Computed values

r2SCAN run on Rh6Mo5V [Immm] finished: reflectance at 450 nm = 67 %, reflectance at 550 nm = 66 %, reflectance at 633 nm = 67 %, reflectance at 650 nm = 67 %
r2SCAN run on Sn3Pt4PdLa2 [P-4m2] finished: reflectance at 450 nm = 41 %, reflectance at 550 nm = 50 %, reflectance at 633 nm = 51 %, reflectance at 650 nm = 51 %
r2SCAN run on manganese (Mn) [Cmcm] finished: reflectance at 450 nm = 42 %, reflectance at 550 nm = 45 %, reflectance at 633 nm = 40 %, reflectance at 650 nm = 40 %
r2SCAN run on Sn3In3Y2 [Pmmm] finished: reflectance at 450 nm = 68 %, reflectance at 550 nm = 72 %, reflectance at 633 nm = 72 %, reflectance at 650 nm = 72 %
r2SCAN run on Y6SbP2Se3 [C2/m] finished: reflectance at 450 nm = 27 %, reflectance at 550 nm = 21 %, reflectance at 633 nm = 16 %, reflectance at 650 nm = 15 %
r2SCAN run on Ca3CuZn3 [C2/m] finished: reflectance at 450 nm = 66 %, reflectance at 550 nm = 67 %, reflectance at 633 nm = 72 %, reflectance at 650 nm = 73 %
r2SCAN run on Pt2Ni2V [C2/m] finished: reflectance at 450 nm = 70 %, reflectance at 550 nm = 67 %, reflectance at 633 nm = 68 %, reflectance at 650 nm = 69 %
r2SCAN run on AlGaMo6 [Pm-3] finished: reflectance at 450 nm = 57 %, reflectance at 550 nm = 59 %, reflectance at 633 nm = 58 %, reflectance at 650 nm = 58 %
r2SCAN run on Pd3Ag4Au4 [Immm] finished: reflectance at 450 nm = 50 %, reflectance at 550 nm = 58 %, reflectance at 633 nm = 63 %, reflectance at 650 nm = 64 %
r2SCAN run on HfNbB3 [Cmcm] finished: reflectance at 450 nm = 49 %, reflectance at 550 nm = 52 %, reflectance at 633 nm = 52 %, reflectance at 650 nm = 52 %
r2SCAN run on CrNbN [P4/nmm] finished: reflectance at 450 nm = 53 %, reflectance at 550 nm = 51 %, reflectance at 633 nm = 48 %, reflectance at 650 nm = 48 %
r2SCAN run on Pd2RhSb6 [P-31m] finished: reflectance at 450 nm = 64 %, reflectance at 550 nm = 63 %, reflectance at 633 nm = 62 %, reflectance at 650 nm = 61 %
r2SCAN run on CaNiSn2 [Cmcm] finished: reflectance at 450 nm = 51 %, reflectance at 550 nm = 49 %, reflectance at 633 nm = 52 %, reflectance at 650 nm = 52 %
r2SCAN run on WC-type molybdenum mononitride finished: reflectance at 450 nm = 31 %, reflectance at 550 nm = 37 %, reflectance at 633 nm = 63 %, reflectance at 650 nm = 69 %
r2SCAN run on Hf3Si [Pm-3m] finished: reflectance at 450 nm = 51 %, reflectance at 550 nm = 63 %, reflectance at 633 nm = 60 %, reflectance at 650 nm = 60 %
r2SCAN run on Zn4PtIrGe2 [P-6m2] finished: reflectance at 450 nm = 51 %, reflectance at 550 nm = 50 %, reflectance at 633 nm = 51 %, reflectance at 650 nm = 50 %
r2SCAN+rVV10 run on NaTeBr4 [Cccm] finished: reflectance at 450 nm = 30 %, reflectance at 550 nm = 32 %, reflectance at 633 nm = 47 %, reflectance at 650 nm = 50 %
r2SCAN run on Sn4Ir2Ca3 [C2/m] finished: reflectance at 450 nm = 46 %, reflectance at 550 nm = 45 %, reflectance at 633 nm = 48 %, reflectance at 650 nm = 50 %
r2SCAN run on Sn2Rh9Ta [P4/mmm] finished: reflectance at 450 nm = 62 %, reflectance at 550 nm = 62 %, reflectance at 633 nm = 61 %, reflectance at 650 nm = 61 %
r2SCAN run on Ca2PdCu4Ga3 [P-4m2] finished: reflectance at 450 nm = 59 %, reflectance at 550 nm = 68 %, reflectance at 633 nm = 75 %, reflectance at 650 nm = 77 %
r2SCAN run on SnMgLa [P63/mmc] finished: reflectance at 450 nm = 46 %, reflectance at 550 nm = 47 %, reflectance at 633 nm = 52 %, reflectance at 650 nm = 52 %
r2SCAN run on Zn7Ir2Ba3 [I4/mmm] finished: reflectance at 450 nm = 31 %, reflectance at 550 nm = 32 %, reflectance at 633 nm = 31 %, reflectance at 650 nm = 31 %
r2SCAN run on titanium aluminide (TiAl) [I41/amd] finished: reflectance at 450 nm = 51 %, reflectance at 550 nm = 55 %, reflectance at 633 nm = 55 %, reflectance at 650 nm = 55 %
r2SCAN run on Sc2ZrCu4Si4 [Immm] finished: reflectance at 450 nm = 50 %, reflectance at 550 nm = 53 %, reflectance at 633 nm = 48 %, reflectance at 650 nm = 47 %
r2SCAN run on Zn3Ca2Ge [Fmmm] finished: reflectance at 450 nm = 47 %, reflectance at 550 nm = 60 %, reflectance at 633 nm = 62 %, reflectance at 650 nm = 61 %
r2SCAN run on Zn5Pd3 [Fmmm] finished: reflectance at 450 nm = 45 %, reflectance at 550 nm = 60 %, reflectance at 633 nm = 70 %, reflectance at 650 nm = 72 %
r2SCAN run on Nb2NiB3 [Fmmm] finished: reflectance at 450 nm = 49 %, reflectance at 550 nm = 50 %, reflectance at 633 nm = 50 %, reflectance at 650 nm = 50 %
r2SCAN run on GaIr2La2 [C2/c] finished: reflectance at 450 nm = 48 %, reflectance at 550 nm = 47 %, reflectance at 633 nm = 51 %, reflectance at 650 nm = 53 %
r2SCAN run on AgNi2Mg6 [Immm] finished: reflectance at 450 nm = 70 %, reflectance at 550 nm = 68 %, reflectance at 633 nm = 70 %, reflectance at 650 nm = 70 %
r2SCAN run on RhMg2B6 [Pbam] finished: reflectance at 450 nm = 42 %, reflectance at 550 nm = 44 %, reflectance at 633 nm = 44 %, reflectance at 650 nm = 44 %
r2SCAN run on Y2Ga6Al [P-3m1] finished: reflectance at 450 nm = 63 %, reflectance at 550 nm = 65 %, reflectance at 633 nm = 63 %, reflectance at 650 nm = 63 %
r2SCAN run on Au12Ge [Im-3] finished: reflectance at 450 nm = 59 %, reflectance at 550 nm = 64 %, reflectance at 633 nm = 66 %, reflectance at 650 nm = 67 %